{"formula": "Re3B", "sg": "Cmcm", "xc": "r2SCAN", "unit cell volume (16 atoms) [Å³]": 197.5}
{"formula": "PtSiGe", "sg": "I-4", "xc": "PBEsol", "unit cell volume (Z = 8) [Å³]": 407.3}
{"formula": "AgCd2AlS4", "sg": "Pmn21", "xc": "HSE06", "unit cell volume (Z = 2) [Å³]": 375.5, "volume per atom [Å³]": 23.47}
{"formula": "layered LiVO2", "sg": "R-3m", "xc": "MS2", "unit cell volume (hexagonal axes) [Å³]": 105.7, "number of atoms in the cell": 12}
{"formula": "Mn2Te2Se", "sg": "P63/mmc", "xc": "HSE06+D3", "unit cell volume [Å³]": 224.9, "number of formula units Z": 2}
{"formula": "Ti8CN", "sg": "Fm-3m", "xc": "OFR2", "unit cell volume (Z = 4) [Å³]": 582.1}
{"formula": "CoAl2", "sg": "Fm-3m", "xc": "r2SCAN", "unit cell volume (Z = 4) [Å³]": 176.9, "volume per atom [Å³]": 14.74}
{"formula": "HfZrTi2Si8", "sg": "Cm", "xc": "PBE", "unit cell volume [Å³]": 371.6, "number of atoms in the cell": 24}